[r²SCAN+DMFT at 600 K with J = 0.55 eV and a fixed double counting] D019 GaMn3 (#194), j: 0.55, double counting: fixed, bands: r2scan, kelvin: 600: resistivity's change with a tenth of the assumed scattering rate = 8 %, paramagnet's power factor at 600 K by DMFT = 0.0 μW/(cm K²), paramagnet's electronic thermal conductivity at 600 K by DMFT = 11.0 W/(m K)
[r²SCAN+DMFT at 600 K with a fixed double counting] CoVAs (#62): resistivity's change with a tenth of the assumed scattering rate = 38 %, paramagnet's electronic thermal conductivity at 600 K by DMFT = 7.5 W/(m K)
[r²SCAN+DMFT at 600 K with a fixed double counting] Al6Fe5Mn (#65): resistivity's change with a tenth of the assumed scattering rate = 16 %, paramagnet's power factor at 600 K by DMFT = 0.1 μW/(cm K²), paramagnet's electronic thermal conductivity at 600 K by DMFT = 13.7 W/(m K)